Compound & Symmetry & Theory & Result \\
\hline
ScMo$_{2}$B$_{6}$ & P6/mmm & r2SCAN+rVV10 & volume of the conventional unit cell (Z = 2) 160.9 Å³ \\
LaAuNiZn & R3m & LDA & volume of the conventional unit cell (hexagonal axes, Z = 3) 228.6 Å³; volume per atom 19.05 Å³ \\
GeS$_{2}$ & Pa$\bar{3}$ & r2SCAN+D3(BJ) & volume of the conventional unit cell (12 atoms) 210.5 Å³; volume per atom 17.54 Å³ \\
Bi$_{2}$SnTe$_{4}$ & R$\bar{3}$m & vdW-DF-cx & volume of the conventional unit cell (hexagonal axes, 21 atoms) 692.2 Å³; volume per atom 32.96 Å³ \\
ZrSe2 & P21/m & GGA-PBEsol & volume of the conventional unit cell 135.0 Å³; number of formula units Z 2 \\
C$_{16}$H$_{14}$IN$_{3}$S$_{2}$ & P1 & r2SCAN+rVV10 & volume of the conventional unit cell 399.4 Å³; number of formula units Z 1; volume per atom 11.10 Å³ \\
Ag3SO4F & P-43m & SevenNet-l3i5 (machine-learned potential) & volume of the conventional unit cell 131.7 Å³; number of formula units Z 1 \\
hexagonal close-packed Re & - & RPBE & volume of the conventional unit cell (2 atoms) 30.22 Å³ \\
Ca2Ni6In & I41/amd & r²SCAN & volume of the conventional unit cell 520.2 Å³; number of formula units Z 4 \\
Fe3NiAs2 & Pmc21 & GGA-PBE & volume of the conventional unit cell 150.7 Å³; number of formula units Z 2 \\
CuAl2-type Fe$_{2}$B & - & vdW-DF2 & volume of the conventional unit cell (Z = 4) 114.2 Å³ \\
Li$_{4}$CoF$_{7}$ & F$\bar{4}$3m & SevenNet-0 (machine-learned potential) & volume of the conventional unit cell 593.1 Å³; number of atoms in the cell 48 \\
ZnNi2Ga & P4/mmm & PET-OMat-S (machine-learned potential) & volume of the conventional unit cell (Z = 1) 48.69 Å³; volume per atom 12.17 Å³ \\
LiH$_{5}$TeO$_{6}$ & Pc & r2SCAN+rVV10 & volume of the conventional unit cell 213.5 Å³; number of atoms in the cell 26 \\
Co2Cu2Ni & P-1 & EAM (force field) & volume of the conventional unit cell 56.64 Å³; number of atoms in the cell 5 \\
TaV$_{2}$Nb$_{3}$C$_{6}$ & C2/m & GGA-PBE & volume of the conventional unit cell (24 atoms) 255.0 Å³ \\
cubic perovskite NaNbO$_{3}$ & - & GGA-PBE & volume of the conventional unit cell 62.75 Å³; number of atoms in the cell 5; volume per atom 12.55 Å³ \\
SrNiPt & P6$_{3}$/mmc & r²SCAN & volume of the conventional unit cell (Z = 2) 129.7 Å³ \\
YGa2Al3N6 & Cm & PET-MAD-S 1.6 (machine-learned potential) & volume of the conventional unit cell (Z = 2) 284.6 Å³ \\
B19 MoRh & - & GGA-PBEsol & volume of the conventional unit cell (Z = 2) 57.02 Å³; volume per atom 14.26 Å³ \\
LaBiRuO5 & P4/nmm & r2SCAN+rVV10 & volume of the conventional unit cell (Z = 2) 276.8 Å³; volume per atom 17.30 Å³ \\
CsGaS2-mC16 & C2/c & GGA-PBEsol & volume of the conventional unit cell 485.4 Å³; number of formula units Z 4 \\
DyCr$_{5}$Fe$_{2}$Cu$_{5}$ & Imm2 & GGA-PBE & volume of the conventional unit cell (Z = 2) 344.0 Å³ \\
IrAsTe & Pmn21 & LDA & volume of the conventional unit cell 120.8 Å³; number of formula units Z 2 \\